First-principles data

According to r²SCAN, IrRu in P4/mmm, #123 has a unit cell volume of 27.83 Å³ and a number of atoms in the cell of 2.
According to r²SCAN, HfSr2Te4 in Pbam, #55 has a unit cell volume of 494.4 Å³ and a number of formula units Z of 2.